crystal; symmetry; case; method; result
Bi10Ca2O17; P1; Cl interstitial; the study of a defect (r²SCAN+rVV10, against HSE06's band edges); "ΔE_f of the defect at midgap under optimal growth conditions for its formation 1.50 eV; formation energy of the interstitial with the Fermi level at midgap, referenced to the pure element -0.40 eV"
BaBi2Mg2; P-3m1; substitutional Al impurity at the Mg site, in the growth that favours it most; r²SCAN+rVV10 with HSE06 band edges; formation energy (E_F = E_g/2) 0.49 eV